{"compound": "YTa3O9", "space_group": "P1", "method": "DFT (r2SCAN)", "volume per atom [Å^3/atom]": 13.6}
{"compound": "TiVMo2O6", "space_group": "R3", "method": "DFT-PBEsol", "remark": "doubtful: it relaxed to a cell whose proportions differ from the given one's by over 8%", "frequency of the lowest Γ-point optical mode (negative values denote imaginary frequencies) [cm-1]": 90.92}
{"compound": "ZrIrCu4", "space_group": "F-43m", "method": "DFT (r2SCAN)", "density of states at the Fermi energy [per eV per atom]": 0.82}
{"compound": "molybdenum trioxide (100) (Pnma) with a gallium nitride (110) (F-43m) overlayer", "method": "r²SCAN+rVV10 with HSE06 band edges", "VBO (GaN relative to MoO3) [eV]": 2.11, "CBO (GaN relative to MoO3) [eV]": 1.91}
{"compound": "AlGaAs2(112) (P-4m2) [zincblende (110)] covered by KErTe2(10-14) (R-3m)", "method": "r²SCAN+rVV10", "W_sep [J m⁻²]": 0.36, "shortest distance across the interface [Å]": 2.65, "interface dipole barrier [eV]": -0.82}
{"compound": "Zn7CuO8", "space_group": "P4/mmm", "system": "+2% biaxial strain in the (110) plane", "method": "DFT (r2SCAN)", "magnetization M [μB per atom]": 0.06}
{"compound": "InSnF3", "space_group": "P2_1/m", "method": "r²SCAN+rVV10", "pressure coefficient of the band gap dE_g/dP [meV/GPa]": -458, "computed volume deformation potential of the band gap aV [eV]": 7.38, "incompressibility K [GPa]": 16.1}
{"compound": "RbKCa2Sb2", "space_group": "P4mm", "method": "DFT (r2SCAN)", "bandgap (r2SCAN, SOC not included) [eV]": 1.93}
{"compound": "RbIn(SeO4)2", "space_group": "R-3", "system": "at 300 K", "method": "DFT (r2SCAN)", "cutoff frequency for 50% of the phonon heat transport [cm-1]": 38}
{"compound": "KCaCrCl6", "space_group": "P-31c", "method": "r²SCAN+U+rVV10", "Curie temperature [K]": 1.0, "T_ord (mean field) [K]": 1.3, "θCW [K]": 1.3, "energy span of the magnon dispersion [meV]": 0.29, "spin-wave stiffness [meV Å²]": 1.8, "Aex [pJ/m]": 0.01}
{"compound": "NbFe2Co8", "space_group": "C2/m", "system": "+3.6% shear strain between [010] and [100]", "method": "DFT-PBEsol", "average nearest-neighbor distance ⟨dNN⟩ [Å]": 2.397, "smallest first-neighbour distance of iron [Å]": 2.387, "longest Fe–X distance (X = first-shell neighbor) [Å]": 2.567}
{"compound": "GaAlP2", "space_group": "P3m1", "system": "+2.4% shear strain between [1-100] and [0001]", "method": "GFN1-xTB (tight binding)", "strain energy Es [meV/atom]": 1.215, "σ_shear [GPa]": 0.753}
{"compound": "Ca3LaMg8", "space_group": "R3m", "method": "DFT (r2SCAN)", "number of electrons in occupied 5d states per La atom": 3.1, "DOS-weighted average of E − EF over occupied La 5d states [eV]": -1.08, "number of electrons in occupied 4f states per La atom": 0.1, "DOS-weighted average of E − EF over occupied La 4f states [eV]": -0.60}
{"compound": "AgGaSTe", "space_group": "P3m1", "method": "r²SCAN+D3(BJ)", "remark": "doubtful", "cell length c [Å]": 16.57}
{"compound": "CeHf3O8", "space_group": "P-1", "system": "neutral cerium vacancy (V_Ce), Ce-rich", "method": "DFT (r2SCAN)", "E_f [eV]": 14.52}
{"compound": "K3Ca2PuO6", "space_group": "C2/m", "method": "DFT (r2SCAN)", "mh* (∥ b) [m_0]": 8.4, "hole effective mass at 5° from the a axis [m_0]": 24}
{"compound": "cadmium selenide (10-10) (P6_3mc) with a zinc metavanadate (10-1) (C2/m) overlayer", "method": "r²SCAN+rVV10 with HSE06 band edges", "VBO (ZnV2O6 relative to CdSe) [eV]": -2.52, "CBO (ZnV2O6 relative to CdSe) [eV]": -0.393}
{"compound": "MgFe2NiC", "space_group": "P4/mmm", "method": "r²SCAN + SOC", "magnetocrystalline anisotropy K [MJ/m³]": 1.02, "E_MAE [meV per magnetic atom]": 0.18}
{"compound": "Ba6Cu2AuBi3", "space_group": "Immm", "method": "PET-MAD-S 1.6 (machine-learned potential)", "frequency of the lowest Γ-point optical mode (negative values denote imaginary frequencies) [cm-1]": 22.11}
{"compound": "NaBiP4O12", "space_group": "P2_1/c", "method": "hybrid DFT (HSE06)", "computed smallest direct gap [eV]": 6.30, "computed electronic band gap Eg with SOC included [eV]": 5.36, "computed smallest direct gap including spin–orbit coupling (SOC) [eV]": 5.38}
{"compound": "CaAlTiN3", "space_group": "Cmcm", "system": "(132) surface", "method": "DFT (r2SCAN)", "surface ionisation energy [eV]": 5.07}
{"compound": "barium chromate", "space_group": "Cmcm", "method": "DFT (r2SCAN)", "elastic stiffness C11 [GPa]": 85.7, "elastic stiffness C12 [GPa]": 20.8, "elastic stiffness C13 [GPa]": 8.8, "elastic stiffness C22 [GPa]": 124, "elastic stiffness C23 [GPa]": 19.1, "elastic stiffness C33 [GPa]": 96.5}
{"compound": "Sc2Co3Ir", "space_group": "R-3m", "method": "r²SCAN + SOC", "magnetocrystalline anisotropy K [MJ/m³]": 4.25, "E_MAE [meV per magnetic atom]": 0.77, "μ₀H_a [T]": 20, "magnetic hardness parameter κ": 4.31, "BH_max limit [kJ/m³]": 57, "spin magnetization μ₀M [T]": 0.54}
{"compound": "CsLaFeZr6Cl18", "space_group": "P-31c", "method": "r²SCAN+rVV10", "main component Vzz of the EFG tensor at Cs [×10²¹ V/m²]": 3.44, "asymmetry parameter of the electric field gradient at Cs": 0.00, "size of the Cs NMR quadrupolar coupling CQ [MHz]": 0.285, "maximum cesium nuclear quadrupole resonance (NQR) frequency [MHz]": 0.061, "main component Vzz of the EFG tensor at La [×10²¹ V/m²]": -1.67, "asymmetry parameter of the electric field gradient at La": 0.00}